Simulation summary

GeS₂(110) surface (Fd3̄m); r2SCAN meta-GGA; γ_surf: 0.3 J m⁻²
LuNaO₈Pd₆ (Pm3̄); r2SCAN meta-GGA; ħω_p: 1.07 eV; rms band velocity at the Fermi level: 1.82 ×10⁵ m/s; ρ·λ: 87.5 ×10⁻¹⁶ Ω m²
BPrPt₃ (P4mm); r2SCAN meta-GGA; average phonon frequency of the Pr atoms: 116 cm^-1; average phonon frequency of the Pt atoms: 111 cm^-1; average phonon frequency of the B atoms: 447 cm^-1
BeTe(001)–VSi₂ interface; r2SCAN meta-GGA; interface energy E_int: 1.75 J m⁻²
GeSiTa₂Zr₂ (Imma); OFR2; electronic DOS in a window of about ±0.4 eV centered on the Fermi energy: 0.417 states/eV per atom
PtSi₂Zr (Cmcm); r2SCAN meta-GGA; volume-normalised absorption cross-section of a small spherical particle in water over 400–700 nm: 14 μm²/μm³; volume-normalised absorption cross-section of a small spherical particle in water over 700–1350 nm: 4.2 μm²/μm³
Br₂FY (P6₃/mmc); r2SCAN meta-GGA; r²SCAN bandgap excluding SOC: 4.25 eV
CoCsS₃Y (Cmcm); r2SCAN+rVV10; number of electrons in occupied 5p states per Cs atom: 6.0; Cs 5p-band center vs. VBM (occupied states): -8.03 eV; number of electrons in occupied 4d states per Y atom: 1.9; number of electrons in occupied 3d states per Co atom: 7.4; Co 3d-band center vs. VBM (occupied states): -2.45 eV; number of electrons in occupied 3p states per S atom: 4.9
wolframite-type O₄ScTa (P2/c), point defect W_{Ta}; DD-RSH-CAM; luminescence band width at 300 K for capture of a hole by the defect with charge 0: 0.78 eV
c-BN, point defect Si_{B}; PBE0; E(+1/−1) - E_VBM: 6.11 eV
β-N₄Si₃, CB electrons; HSE06 + SOC; maximum power factor per unit relaxation time (PF/τ) at 300 K: 17 ×10¹⁰ W/(m K² s); maximum power factor per unit relaxation time (PF/τ) at 600 K: 53 ×10¹⁰ W/(m K² s); maximum power factor per unit relaxation time (PF/τ) at 900 K: 95 ×10¹⁰ W/(m K² s)
La2ScInO6 (P21/c), Zr substituting for In, 1 in 4; MACE-MPA-0 (machine-learned potential); ΔE_sub: -4.8 eV
tetragonal CdP₂; r2SCAN meta-GGA; hole effective mass in the ab plane: 1.3 m_e; hole effective mass along [001]: 0.63 m_e
LiNaTe (P6̄2m), point defect Bi_{Te} (next to 6 Li and 3 Na), 5.56% Bi doping; HSE06 hybrid DFT (remark: doubtful: the k-mesh, or the interpolation on it, may be too coarse); calculated widest DOS gap near the Fermi level EF: 2.035 eV
Ac₂O₇Pa₂ (Fd3̄m); r2SCAN meta-GGA; main component Vzz of the EFG tensor at Ac: -27.2 ×10²¹ V/m²; asymmetry parameter η of the Ac EFG tensor: 0.00
CuInS₃Sr (Cmcm), uniaxial strain ε = -0.5% along [001]; MACE-MPA-0+D3(BJ) (machine-learned potential); total energy per atom referenced to zero strain: 0.121 meV/atom; σ (uniaxial, tension positive): -0.384 GPa
clinopyroxene O₃SiZn, valence-band holes; HSE06 + SOC; Seebeck coefficient at 300 K and a carrier concentration of 1e+18 cm⁻³: 702 μV K⁻¹; Seebeck coefficient at 300 K and a carrier concentration of 1e+19 cm⁻³: 505 μV K⁻¹; Seebeck coefficient at 300 K and a carrier concentration of 1e+20 cm⁻³: 314 μV K⁻¹; Seebeck coefficient at 300 K and a carrier concentration of 1e+21 cm⁻³: 155 μV K⁻¹
Ba2RhPtSn4 (Amm2); r2SCAN meta-GGA; Ba 5d PDOS at EF (states/eV/Ba atom): 0.35; Rh 4d PDOS at EF (states/eV/Rh atom): 0.50; Pt 5d PDOS at EF (states/eV/Pt atom): 0.22; Sn 5s PDOS at EF (states/eV/Sn atom): 0.043; Sn 5p PDOS at EF (states/eV/Sn atom): 0.37
Sc2ZnGa8 (P4/mmm); r2SCAN meta-GGA; shortest Zn–Ga bond length: 2.56 Å; dNN(Ga–Ga): 2.86 Å; shortest Sc–Ga bond length: 2.88 Å
monoclinic Nd₂O₇Ti₂ (P2₁); r2SCAN meta-GGA; number of electrons in occupied 5d states per Nd atom: 1.2; Nd 5d-band center vs. VBM (occupied states): -2.55 eV; number of electrons in occupied 3d states per Ti atom: 2.0; Ti 3d-band center vs. VBM (occupied states): -2.83 eV; number of electrons in occupied 2p states per O atom: 4.9; O 2p-band center vs. VBM (occupied states): -1.92 eV
Fe2RhPd (P4/mmm); r2SCAN meta-GGA; unscreened free-electron (Drude) plasma energy: 5.82 eV; localised surface plasmon Q factor (−ε1/ε2) for 633 nm light: 0.03; solar-weighted absorptance of an optically thick sample: 38 %; luminous transmittance of a 10 nm thick film: 19 %; hyperbolic window width: 0.00 eV; ⟨ε2^inter⟩ (800–2500 nm): 28
Cr₂Li₃MnSe₆ (C2/m); r2SCAN meta-GGA; volume per atom: 19 Å³/atom
AgIn₆La (Cmmm); r2SCAN meta-GGA; hyperbolic window width: 0.00 eV; ⟨ε2^inter⟩ (800–2500 nm): 73
At₆Fr₂GdLi (Fm3̄m); HSE06 hybrid DFT; calculated smallest direct gap: 3.36 eV; calculated Eg (with SOC): 2.74 eV